Computed values

1. Ge0.625Cu0.375Se (space group Pnma), random alloy: r2SCAN+rVV10 (remark: The cell didn't keep the structure that is given, since its atoms moved up to 1.9 Å from their sites, so its values are those of a distorted form) ΔE_mix 46.2 meV atom⁻¹, interaction parameter Ω 0.394 eV per shared site, net spin magnetic moment per atom 0.00 μ_B/atom, crystallographic density D_x 5.96 g cm⁻³, excess volume relative to Vegard's law -4.7 %
2. B2 RhIn: DFT-PBEsol mean Fermi velocity ⟨v_F⟩ 3.790 10⁵ m/s
3. Li2AgNiF6 (space group P1, #1): r2SCAN+U cell volume per atom 11.2 Å3/atom
4. Li5Cl4F (space group R-3m, #166): DFT-HSE06 lowest zone-center optical phonon frequency (negative if imaginary) -148.2 1/cm
5. Na3TlCl6 (space group P-31c): r2SCAN+rVV10 mean atoms-in-molecules (AIM) basin volume for Na 9.3 Å³, mean atoms-in-molecules (AIM) basin volume for Tl 17.5 Å³, mean atoms-in-molecules (AIM) basin volume for Cl 34.1 Å³
6. Y5SnSi2 (space group I4/mcm, #140): DFT-r2SCAN maximum local spin magnetic moment μ_spin within a sphere 0.17 Bohr magnetons
7. NaLi2BiCl6 (space group R3, #146): PET-OMat-S (machine-learned potential) (remark: without LO-TO splitting) ω_max(Γ) 261 1/cm
8. Y5Ir2In4 (010) (space group Pbam, #55), terminated by half a layer of Y over In: DFT-r2SCAN workfunction 3.37 eV
9. MnCo2Ga3 (space group P4/mmm, #123): DFT-PBEsol ΔH_f -0.26 eV/atom
10. LiMnHP2O7 (space group P-1): DFT-HSE06 calculated energy band gap 5.45 eV
11. copper barium tin sulfide (BaCu2SnS4) (space group P3121, #152), K dopant on a Ba site (KBa), in the growth that favours it most: r2SCAN with HSE06 band edges formation energy in the 0 charge state with the Fermi level at the valence band maximum 0.88 eV, formation energy in the -1 charge state with the Fermi level at the valence band maximum 0.95 eV
12. WSi2/CdTe(001) contact: r2SCAN with HSE06 band edges (remark: this method failed a lab check: a barrier's change between two contacts on one III–V crystal; this method failed a lab check: a barrier's change between two nitrides or other such compounds on Si or Ge) electron injection barrier 0.287 eV, hole injection barrier 0.956 eV